crystal	space group	case	functional	result
Y13Ag2	P-1	-	DFT (r2SCAN)	Y 4d partial density of states at the Fermi level per eV per Y atom 1.06; Ag 4d partial density of states at the Fermi level per eV per Ag atom 0.078
C2H6Hg	P21/c	+1.12% shear strain between [001] and [010]	HSE06+D3	average electron effective mass 0.96 m_e
Ti5CuGa3	P63/mcm	-	DFT (r2SCAN)	density ρ 6.07 g/cm³; decomposition energy (negative if stable) 43 meV/atom; energy of cohesion 4.39 eV/atom; total density of states (TDOS) at EF 0.72 per eV per atom
CaTiN2	Pna21	-	DFT (r2SCAN)	stiffness coefficient c44 74.2 GPa; stiffness coefficient c55 61.2 GPa; stiffness coefficient c66 53.0 GPa
LiSrBS3	Pnma	electrons in the conduction band	r²SCAN+SOC	thermoelectric power (TEP) at 600 K with doping of 1e+18 per cubic centimetre -616 μV/K; thermoelectric power (TEP) at 600 K with doping of 1e+19 per cubic centimetre -418 μV/K; thermoelectric power (TEP) at 600 K with doping of 1e+20 per cubic centimetre -230 μV/K; thermoelectric power (TEP) at 600 K with doping of 1e+21 per cubic centimetre -92 μV/K
ScNbRu2	Fm-3m	-	DFT (r2SCAN)	ratio of absorption cross-section to particle volume for a small sphere suspended in water at wavelengths of 400 to 700 nm 8.5 μm²/μm³; ratio of absorption cross-section to particle volume for a small sphere suspended in water at wavelengths of 700 to 1350 nm 3.6 μm²/μm³
RbCe2Cl6	C2/c	-	r²SCAN+U	magnetic moment per atom 0.33 Bohr magnetons per atom
Hf6MnBi2	P-62m	-	r²SCAN+SOC	m_orb(Mn) for M ∥ [210] -0.049 Bohr magnetons